Crystal	Space group	Functional	Result
tetragonal Ta2Pb	I4/mmm	AM05	unit cell volume (6 atoms) 116.4 Å³; volume per atom 19.40 Å³
monoclinic Ag3SnTe3	P21/c	r2SCAN+rVV10	volume of the conventional unit cell (Z = 4) 846.4 Å³
Fe2P-type Pt2Ge	-	SCAN+rVV10	cell volume V 134.7 Å³; number of atoms in the cell 9
orthorhombic YNiCu	Imma	MACE-MPA-0 (machine-learned potential)	cell volume V 194.8 Å³; number of formula units Z 4
orthorhombic Pb4SSe3	Pmmm	PBEsol	unit cell volume 222.0 Å³; number of formula units Z 1
monoclinic In2Al3NP4	Cm	GFN1-xTB (tight binding)	cell volume V 424.1 Å³; number of formula units Z 2
C19H18O2	Cc	r2SCAN+rVV10	conventional cell volume 1384 Å³; number of formula units Z 4
orthorhombic IrPtGe2	Pmc21	PET-OMAD-S (machine-learned potential)	unit cell volume 125.8 Å³; number of formula units Z 2; volume per atom 15.73 Å³